First-principles data

[DFT-PBEsol] AlNbO4 (aluminum orthoniobate) (Cmmm): lowest ω_opt(Γ) (< 0 if imaginary) = -50.03 cm⁻¹
[DFT-r2SCAN] Ga6RhRuBa2 (Immm): DOS at E_F = 0.42 per eV per atom
[DFT-PBEsol] Mn3Si4 (I4/mmm): lowest ω_opt(Γ) (< 0 if imaginary) = 92.20 cm⁻¹
[DFT-r2SCAN] WNb (Cmmm): distance between nearest niobium atoms = 2.78 Å, distance between nearest tungsten atoms = 2.78 Å
[DFT-r2SCAN] GaSc4SiO (Cmcm): V_zz(Ga) = -2.62 ×10²¹ V/m², EFG asymmetry (Ga) = 0.01, size of the Ga NMR quadrupolar coupling C_Q = 10.8 MHz, highest NQR transition frequency for Ga = 5.42 MHz, V_zz(Si) = -1.52 ×10²¹ V/m², EFG asymmetry (Si) = 0.04
[HISS] VHf3C4 (Pm-3m), Mn_{Hf} center, 1 of 12 replaced: DOS within ~0.4 eV of E_F = 0.093 states/eV per atom, spin polarisation of the electronic states near the Fermi level = 15.81 %, cell spin magnetic moment = 6.82 Bohr magnetons, highest spin moment of any atom = 3.414 Bohr magnetons
[PET-OMATPES scaled to r²SCAN, in a cluster expansion on structures that the potential relaxed and DFT didn't] MgCu4Sn-type Ni4MgLa, pair: La Mg: order–disorder transition temperature from an MLIP-based cluster expansion scaled to DFT = 960 K, complete disordering temperature (MLIP-based cluster expansion, scaled to DFT) = 1010 K, antisite defect fraction x_AS(1000 K) from a DFT-scaled MLFF cluster expansion = 31.9 %, chemical ordering energy from a cluster expansion fitted to a machine-learning potential and rescaled to DFT = 20 meV atom⁻¹
[DFT (LDA)] ScZr2Rh2PtIn3 (Amm2): shear modulus of elasticity = 49 GPa, Young's modulus E = 131 GPa
[r²SCAN+U] MnZn2Rb3F9 (P-3m1): valence-band separation E_v1 − E_v2 within the VBM spin channel = 0.11 eV
[rVV10] ZrSnSe4 (Pmn21), sheet, 3 layers: cleaving energy = 0.41 J m-2
[r²SCAN with HSE06 band edges] aluminum nitride (0001) with a tantalum digermanide overlayer (remark: this method failed its lab check): n-type Schottky barrier height = 2.59 eV, p-type Schottky barrier height = 3.01 eV
[r²SCAN+rVV10] P-4m2 Si3Ge(112) [diamond structure (110)] on Pna21 ZnGeN2(010): interface separation energy = 2.69 J m-2, shortest nearest-neighbor distance across the interface = 1.75 Å, interfacial dipole = 0.226 eV
[r²SCAN + SOC] vimsite (calcium metaborate dihydrate), hole-type charge carriers: thermoelectric power at 600 K and a carrier density of 1e+18 cm⁻³ = 797 μV/K, thermoelectric power at 600 K and a carrier density of 1e+19 cm⁻³ = 598 μV/K, thermoelectric power at 600 K and a carrier density of 1e+20 cm⁻³ = 400 μV/K, thermoelectric power at 600 K and a carrier density of 1e+21 cm⁻³ = 206 μV/K
[Boltzmann equation in r²SCAN, with Ba's mass set to 24.3] W6BaO12 (R-3), temperature: 300, mass of: Ba, mass: 24.3: average lattice thermal conductivity at room temperature (BTE, r2SCAN) with the atomic mass of one element changed = 5.72 W/mK, lattice thermal conductivity along the most conductive direction at room temperature (BTE, r2SCAN, atomic mass of one element changed) = 7.29 W/mK, κ_lat along the lowest-conductivity axis (T = 300 K, BTE, r²SCAN, mass of one atomic species changed) = 4.93 W/mK, r2SCAN-BTE phonon thermal conductivity anisotropy factor (highest/lowest direction) at room temperature after changing the atomic mass of one element = 1.48, isotopically pure average lattice thermal conductivity at room temperature (r2SCAN, BTE, one element's mass changed) = 5.73 W/mK, r²SCAN BTE mode-averaged phonon linewidth normalized by frequency at room temperature with mass substitution on one element = 1.45 %
[DFT-r2SCAN] Zr2N2S (P-3m1), absolute temperature 300 K: 50% quantile of the κ_L-weighted phonon frequency distribution for a 100 nm grain size = 138 cm⁻¹, 90% quantile of the κ_L-weighted phonon frequency distribution for a 100 nm grain size = 267 cm⁻¹
[DFT-r2SCAN] ThP7 (thorium heptaphosphide) (P2_12_12_1), (0 1 0) face, top layer a half layer of P, then P: isotropic surface stress f (tensile positive) = 1.1 N/m
[DFT-r2SCAN] IrCoCrV (Pmmm): V_zz(V) = -1.47 ×10²¹ V/m², EFG asymmetry (V) = 0.62, size of the V NMR quadrupolar coupling C_Q = 1.85 MHz, highest NQR transition frequency for V = 0.380 MHz, V_zz(Cr) = -2.17 ×10²¹ V/m², EFG asymmetry (Cr) = 0.94
[DFT-HSE06] SnNa2GeCl6 (R3): lowest ω_opt(Γ) (< 0 if imaginary) = 37.09 cm⁻¹
[r²SCAN shifted to the HSE06 gap] LaBi6O4(PO4)4 (P-1): refractive index n (λ → ∞) = 2.17, ε_∞ = 4.73, real part of the complex refractive index at 589 nm = 2.34, double refraction at long wavelengths = 0.291, birefringence Δn at 589 nm = 0.538, direct absorption onset at α = 1 μm⁻¹ = 1.65 eV
[r²SCAN+rVV10] BiBaRbBr6 (P-31c): distance between the nearest bismuth and bromine atoms = 2.87 Å, distance between the nearest barium and bromine atoms = 3.21 Å, distance between the nearest rubidium and bromine atoms = 3.38 Å
[r²SCAN+U] NiCaO3 (I4/mcm): DOS at E_F = 0.23 per eV per atom
[DFT (LDA)] Al3Ga2Zr, (001) thin film, around 12 Å in thickness, indices relative to the ordered structure's axes: E_vac − E_F = 4.09 eV
[r²SCAN+rVV10] C8H3Cl2CuNO4 (P21/c): elastic stiffness constant C46 = 1.2 GPa
[r²SCAN+rVV10] Hf2B3 (Cmcm), (0 1 0) face: surface energy = 2.51 J m-2